DFT results

We ran PBEsol on rhombohedral Bi₃Sb₂Te₅ (R3̄m, No. 166) and found that its unit cell volume (hexagonal axes, Z = 3) is 931.7 Å³.